At the PET-OMat-S (machine-learned potential) level, NbRu₅Si₄ [P4/mmm] shows a unit cell volume of 133.0 Å³, a number of atoms in the cell of 10 and a volume per atom of 13.30 Å³.
According to r2SCAN meta-GGA, Mn4FeSb4 [P-6m2] has a volume of the conventional unit cell (9 atoms) of 179.0 Å³.
At the MACE-MPA-0 (machine-learned potential) level, CaNbNO₂ [P4mm] shows a conventional cell volume of 69.35 Å³ and a number of formula units Z of 1.
At the SCAN level, HfTiAl₄ [F-43m] shows a unit cell volume of 392.1 Å³ and a number of atoms in the cell of 24.
According to r2SCAN+SOC, Na₂GaF₅ [P4/mmm] has a unit-cell volume (8 atoms) of 114.3 Å³.
According to r2SCAN+rVV10, MgF₂·2H₂O [C2/m] has a unit cell volume of 143.8 Å³, a number of formula units Z of 2 and a volume per atom of 7.990 Å³.
At the PET-MAD-S 1.6 (machine-learned potential) level, La₂HgCuSb₄ [P-4m2] shows a volume of the unit cell (8 atoms) of 212.1 Å³.
According to r2SCANh, CuO [Cccm] has a unit cell volume of 232.8 Å³, a number of formula units Z of 12 and a volume per atom of 9.700 Å³.